DFT results

Crystal; Space group; Case; Functional; Result
MgAg2SiSe2S2; Pc, monoclinic; -; PBEsol; bulk modulus 56 GPa
V6PdSb; Pm-3; -; HSE06; "density of states within about 0.2 eV of the Fermi level 0.457 states/eV per atom; spin polarisation near the Fermi level -21.71 %; largest spin moment on one atom 0.632 μB"
Tl2IrI2Br4; C2/m; -; r²SCAN+rVV10; sizes of spin moments (with spin-orbit coupling, I) 0.16 μB
Nb2OF8; P2/c, monoclinic; -; HSE06; "calculated least direct gap 6.39 eV; calculated band gap with spin-orbit coupling 6.38 eV"
AcNpPO2; Cmcm; 237Np Mössbauer spectrum; r2SCAN; isomer shift against NpAl2 (Np) -12 mm/s
Si (110) contacted by ReSi, with C segregation; -; -; r2SCAN; interface energy 1.37 J/m²
BeZnSn2As4; I-4; As vacancy, in the growth that favours it most; r²SCAN with HSE06 band edges; formation energy with Fermi level in mid gap 1.49 eV
ZnCl2; P42/mnm; -; HSE06; calculated band gap 4.40 eV
GeSb2O7; P21/c, monoclinic; -; r²SCAN+rVV10; "density 6.62 g/cm³; energy above competing phases 21 meV/atom; cohesive energy 4.55 eV/atom"
SnTeS4; C2/m, monoclinic; -; HSE06+D3; calculated smallest direct gap 1.497 eV
TlIrH2Cl8; P-1, triclinic; -; r²SCAN+rVV10 shifted to the HSE06 gap; "refractive index at 589 nm (along b) 2.01; refractive index at 589 nm (at 6° from a) 2.11; refractive index at 589 nm (nearly perpendicular to the ab plane) 2.80"
ScZrIn2(102); P4/mmm, tetragonal; outermost layer ScZrIn2, subsurface ScZrIn2; r2SCAN; moment within spheres of topmost atoms (Sc) 0.42 μB